## LiNbO3-type GeO3Zn, T = 600 K
DFT-r2SCAN results
cubic forces at classical thermal displacements percent of harmonic: 19
four phonon percent of heat carrying phonons scattering: 14
tunnelling percent of conductivity: 17

## zinc-blende LaN
r2SCANh results
calculated band gap: 2.16 eV

## GaInSSe [P3m1, no. 156], ultrathin sheet, 4-layer-thick film
HISS results
electron effective mass: 0.19 electron masses

## Ba3S2Te [P-3m1, no. 164]
r2SCAN+rVV10 and r2SCAN results
electron Frohlich coupling: 1.95
electron polaron binding: 53 meV
electron polaron mass: 0.64 m_e
hole Frohlich coupling: 2.83
hole polaron binding: 78 meV
hole polaron mass: 1.8 m_e

## BiSe3Y [R3m, no. 160], T = 300 K
r2SCAN+rVV10 results
cubic forces at classical thermal displacements percent of harmonic: 19
four phonon percent of heat carrying phonons scattering: 6
tunnelling percent of conductivity: 2

## CoHfY2 [Pnma, no. 62]
DFT-r2SCAN results
field gradient Vzz (Co): -8.39 ×10²¹ V/m²
field gradient's asymmetry (Co): 0.58
quadrupole coupling size (Co): 85.2 MHz
highest NQR line (Co): 17.6 MHz

## Zn2SnGeN4 [I-4], (001) surface, ending in Zn (out of ZnSn) over 2 N, from the bulk band edges
DFT-r2SCAN results
surface ionization energy: 5.06 eV

## V2Pd9In [P4/mmm]
DFT-r2SCAN results
quadrupole coupling size (In): 41.2 MHz
highest NQR line (In): 6.87 MHz

## Mn2AgAl3 [P4/mmm], -4.5% uniaxial strain along [001]
WC results
magnetic moment: 0.62 μB per atom

## IrRh3 [I4/mmm, no. 139]
DFT-r2SCAN results
shear modulus: 183 GPa
Young's modulus: 458 GPa
Poisson ratio: 0.25
density: 15 g/cm³
hydrostatic bulk modulus: 308 GPa
universal anisotropy index: 0.27

## HfRhSi(001) [Pnma, no. 62]
DFT-r2SCAN results
work function: 4.40 eV

## BaBi2OSr3 [I4mm, no. 107]
r2SCAN+rVV10 results
mean on site force constant (Ba): 55 N/m
mean on site force constant (Sr): 74 N/m
mean on site force constant (Bi): 65 N/m
mean on site force constant (O): 76 N/m

## In6O12Pu [R-3, no. 148]
DFT-r2SCAN results
volume: 12.7 Å³ per atom

## SrSiTeO6 [P312], (11-22) surface, ending in O over O, from the bulk band edges
DFT-HSE06 results
surface electron affinity: 2.97 eV

## Ir2ZnB2 [I4/mmm]
DFT-r2SCAN results
states at the Fermi level: 0.13 per eV per atom

## WNi4 [I4/m]
DFT-r2SCAN results
elastic constant (C11): 369 GPa
elastic constant (C12): 193 GPa
elastic constant (C13): 223 GPa
elastic constant (C33): 348 GPa
elastic constant (C44): 155 GPa
elastic constant (C66): 123 GPa

## B5CaF3O7 [Cmc2_1, no. 36], electron carriers
r2SCAN with spin–orbit coupling results
Seebeck coefficient at 900 K (doping 1e+18 per cm³): -575 μV/K
Seebeck coefficient at 900 K (doping 1e+19 per cm³): -378 μV/K
Seebeck coefficient at 900 K (doping 1e+20 per cm³): -189 μV/K
Seebeck coefficient at 900 K (doping 1e+21 per cm³): -39 μV/K

## V2Ir3Pt [Cmmm]
DFT-r2SCAN results
mean Bader basin volume (V): 8.9 Å³
mean Bader basin volume (Ir): 16.7 Å³
mean Bader basin volume (Pt): 15.9 Å³

## CsKSnI4 [I4mm]
r2SCAN+rVV10 results
distance to the next valence band: 1.53 eV

## Cl4F2Rb2V [C2/m, no. 12]
r2SCAN+U+rVV10 results
quadrupole coupling size (V): 0.755 MHz
highest NQR line (V): 0.153 MHz
field gradient Vzz (F): 4.31 ×10²¹ V/m²
field gradient's asymmetry (F): 0.07

## Ca3O14Si4V2 [C2/c, no. 15]
r2SCAN+U results
mean Bader charge (Ca): 1.65 e
mean Bader charge (V): 1.95 e
mean Bader charge (Si): 3.31 e
mean Bader charge (O): -1.58 e

## Bi2MgZr [P4/mmm, no. 123]
r2SCAN+rVV10 results
quadrupole coupling size (Zr): 3.91 MHz
highest NQR line (Zr): 1.17 MHz
field gradient Vzz (Bi): 45.4 ×10²¹ V/m²
field gradient's asymmetry (Bi): 0.00
quadrupole coupling size (Bi): 463 MHz
highest NQR line (Bi): 77.2 MHz

## C5H6O4S3 [C2/c, no. 15]
DFT-HSE06 results
calculated band gap: 3.23 eV

## pyrochlore Gd2O7Ti2, Sc_{Ti}, 1-in-8 replacement
DFT-r2SCAN results
net spin moment of the cell: 55 μB
largest spin moment on one atom: 6.744 μB